Crystal  Symmetry  System  Method  Remark  Result
Ag2BeSnSe4  I-4, no. 82  -  HSE06  -  theoretical min. direct gap 1.43 eV; theoretical fundamental gap including spin–orbit effects 1.37 eV; theoretical smallest direct gap including spin–orbit coupling (SOC) 1.37 eV
Mn4Pd3Ni  P4/mmm, no. 123  -  PBEsol  -  wavenumber of the lowest-lying optical phonon at the Brillouin zone centre (negative if imaginary) 77.92 cm^-1
ilmenite-type magnesium metagermanate(10-11) surface  R-3, no. 148  slab thickness = 8.2 Å  SCAN  -  surface IP 6.19 eV
YBiO3  Pnma, no. 62  Fe(Y) defect, at the defect's most favorable μ limit  r²SCAN with HSE06 band edges  further charges may be stable  defect formation energy ΔH_D,q (q = +1, E_F = E_V) 0.65 eV; defect formation energy ΔH_D,q (q = 0, E_F = E_V) 1.21 eV; defect formation energy ΔH_D,q (q = -1, E_F = E_V) 3.33 eV
Zn2In3Ga7  P2/m, no. 10  -  r2SCAN  -  gallium 4s occupation number per atom 1.2; mean energy of the filled gallium 4s states measured from the Fermi level -5.94 eV; gallium 4p occupation number per atom 2.1; mean energy of the filled gallium 4p states measured from the Fermi level -3.69 eV
MoMnAl2  P4mm, no. 99  -  r2SCAN  -  molybdenum 4d occupation number per atom 5.4; mean energy of the filled molybdenum 4d states measured from the Fermi level -2.67 eV; manganese 3d occupation number per atom 6.0; mean energy of the filled manganese 3d states measured from the Fermi level -1.94 eV; aluminum 3p occupation number per atom 2.2; mean energy of the filled aluminum 3p states measured from the Fermi level -4.04 eV
Ca2Ni4SnSi  P-3m1, no. 164  -  r2SCAN  -  average QTAIM charge of Ca 1.40 e; average QTAIM charge of Ni -0.58 e; average QTAIM charge of Sn -0.14 e; average QTAIM charge of Si -0.34 e
WPd2Ag  P4/mmm, no. 123  -  r2SCAN  -  ω_p 6.07 eV; square root of the mean-square Fermi velocity 6.92 ×10⁵ m/s; ρλ 10.0 ×10⁻¹⁶ Ω m²; ħω_p,min 5.33 eV; highest plasma frequency ω_p in any direction 6.41 eV; ρ_0λ along the best axis 9.39 ×10⁻¹⁶ Ω m²
bilayer with In2Se3-tet on top of PtTeS  -  -  r²SCAN+rVV10 with HSE06 band edges  unreliable, as it has next to no gap  conduction band step from PtTeS to In2Se3-tet 1.108 eV
Ba2MoO5(011) surface  P1, no. 1  top layer O (out of BaO), then O, MoO, Ba (out of BaO) and O, from the bulk band edges  HSE06  -  surface IP 5.88 eV
Bi2Si2O7  C2/m, no. 12  -  r2SCAN  -  dominant Raman mode frequency 161 cm^-1; area % of the strongest Raman peak 28; scattering efficiency of the strongest Raman line 150 ×10⁻⁹ per cm per sr; spectrally integrated Raman efficiency (all bands) 520 ×10⁻⁹ per cm per sr; average electronic permittivity ε_el 3.97
UTiSe4  P2/m  -  r²SCAN+rVV10  -  magnetic moment on the uranium atom 1.85 μ_B; magnetic moment on the titanium atom 0.22 μ_B
AgSbSe2  R-3m  -  r2SCAN  -  principal EFG component V_zz at the Ag site 0.25 ×10²¹ V/m²; EFG asymmetry parameter η at the Ag site 0.00; principal EFG component V_zz at the Sb site 0.37 ×10²¹ V/m²; EFG asymmetry parameter η at the Sb site 0.00; abs(C_Q) for Sb 4.87 MHz; maximum antimony nuclear quadrupole resonance (NQR) frequency 1.46 MHz
Ba3Sr2InAl5  P-6m2, no. 187  -  r2SCAN  -  enthalpy of formation -0.32 eV atom⁻¹
Ni2RhPt  I4/mmm, no. 139  -  r2SCAN  -  μ_0M_s 0.70 T; P(E_F) -65 %
Ti12Sn3Bi  Pmmm  -  r2SCAN  -  ρλ along the worst axis 23.1 ×10⁻¹⁶ Ω m²; degree of spin polarization of the current 28 %